We ran Hartree-Fock on tetragonal ordered AuIn₀.₅Al₀.₅Te₂ (space group #121) and found that its unit cell volume (16 atoms) is 551.0 Å³.
We ran DFT-r2SCAN on monoclinic Sn₆AgNi₂ (space group #12) and found that its unit cell volume (18 atoms) is 388.9 Å³.
When monoclinic InSe is calculated with DFT (LDA), the unit cell volume (Z = 4) is 199.7 Å³.
When orthorhombic Zn₃Pt₃Sc₂Zr (space group #38) is calculated with DFT-r2SCAN, the unit cell volume (Z = 2) is 311.1 Å³.
We ran DFT-r2SCAN on tetragonal InZnHf₂ (space group #123) and found that its unit cell volume is 78.00 Å³ and its number of atoms in the cell is 4.
When tetragonal AlNaSe₂ (space group #140) is calculated with DFT-PBEsol, the unit cell volume (Z = 4) is 357.5 Å³.
We ran DFT-PBEsol on trigonal LuLiTe₂ (space group #156) and found that its unit cell volume (Z = 1) is 117.2 Å³ and its volume per atom is 29.30 Å³.
We ran DFT-r2SCAN on monoclinic Ag₄Rb₂S₃ (space group #12) and found that its unit cell volume (36 atoms) is 874.8 Å³.